Calculated properties

Crystal & Space group & Theory & Result \\
\hline
BaMgHfTiO$_{6}$ & F$\bar{4}$3m & MACE-MPA-0+D3(BJ) (machine-learned potential) & volume of the conventional unit cell (40 atoms) 516.5 Å³; volume per atom 12.91 Å³ \\
rocksalt holmium phosphide & - & r2SCAN+rVV10 & volume of the conventional unit cell (Z = 4) 177.0 Å³ \\
Ba$_{2}$Al$_{2}$Se$_{5}$ (barium aluminum selenide) & P$\bar{3}$m1 & rVV10 & volume of the conventional unit cell (Z = 1) 281.9 Å³; volume per atom 31.32 Å³ \\
Rb$_{2}$ZnCl$_{2}$Br$_{2}$ & I4/mmm & r²SCAN & volume of the conventional unit cell 423.3 Å³; number of atoms in the cell 14; volume per atom 30.24 Å³ \\